tetragonal Sn$_{2}$TiMnPr (I$\bar{4}$m2, no. 119) | MACE-MPA-0 (machine-learned potential) | conventional cell volume: 230.9 Å³ | number of formula units Z: 2